{"compound": "GaAs", "space_group": "P63/mmc", "method": "DFT (LDA)", "unit cell volume (Z = 2) [Å³]": 74.04}
{"compound": "AlSb", "space_group": "P4_2/mnm", "method": "DFT-r2SCAN", "unit cell volume [Å³]": 248.6, "number of formula units Z": 4}